First-principles data

With r2SCAN meta-GGA, we obtain for alumotantite (AlO$_4$Ta) a valence-band Fröhlich constant of 3.49, a hole-polaron binding energy E$_b$ of 316 meV and an effective longitudinal optical phonon frequency of 86 meV.
With r2SCAN meta-GGA, we obtain for O$_4$Sn$_3$ (space group Pbam) a valence-band Fröhlich constant of 2.29, a hole-polaron binding energy E$_b$ of 112 meV, a polaron-renormalized hole effective mass of 1.5 mₑ and an effective longitudinal optical phonon frequency of 48 meV.
With r2SCAN+rVV10 and r2SCAN, we obtain for ordered CaSe$_{0.75}$S$_{0.25}$ (space group P4/mmm) a valence-band Fröhlich constant of 1.67, a hole-polaron binding energy E$_b$ of 60 meV, a polaron-renormalized hole effective mass of 0.89 mₑ and an effective longitudinal optical phonon frequency of 35 meV.
Calculations on CdGa4P4S (space group R3m) with r2SCAN meta-GGA yield a valence-band Fröhlich constant of 0.348, a hole-polaron binding energy E$_b$ of 15 meV, a polaron-renormalized hole effective mass of 0.61 mₑ and an effective longitudinal optical phonon frequency of 42 meV.
With r2SCAN meta-GGA, we obtain for FLaO$_4$Se (space group C2/m) a valence-band Fröhlich constant of 11.1 and an effective longitudinal optical phonon frequency of 49 meV.
With r2SCAN meta-GGA, we obtain for LaSiO3F (space group P-62c) a valence-band Fröhlich constant of 6.60 and an effective longitudinal optical phonon frequency of 56 meV.
Calculations on Bi4Ta2O11 (space group P-1) with r2SCAN meta-GGA yield a valence-band Fröhlich constant of 5.70 and an effective longitudinal optical phonon frequency of 65 meV.
Calculations on kolbeckite (ScPO$_4$·2H$_2$O) with r2SCAN meta-GGA yield a valence-band Fröhlich constant of 6.97 and an effective longitudinal optical phonon frequency of 80 meV.
Calculations on α-Mg$_3$Sb$_2$ with r2SCAN+rVV10 and r2SCAN yield a valence-band Fröhlich constant of 0.690, a hole-polaron binding energy E$_b$ of 19 meV, a polaron-renormalized hole effective mass of 0.29 mₑ and an effective longitudinal optical phonon frequency of 27 meV.
Calculations on TlBr (space group Cmcm) with r2SCAN+rVV10 and r2SCAN yield a valence-band Fröhlich constant of 2.75, a hole-polaron binding energy E$_b$ of 42 meV, a polaron-renormalized hole effective mass of 0.79 mₑ and an effective longitudinal optical phonon frequency of 15 meV.
Calculations on MoO$_3$ (space group P$\bar{1}$) with r2SCAN meta-GGA yield a valence-band Fröhlich constant of 3.55, a hole-polaron binding energy E$_b$ of 298 meV and an effective longitudinal optical phonon frequency of 80 meV.
With r2SCAN meta-GGA, we obtain for GaO$_4$V (space group Pnc2) a valence-band Fröhlich constant of 3.23, a hole-polaron binding energy E$_b$ of 266 meV and an effective longitudinal optical phonon frequency of 78 meV.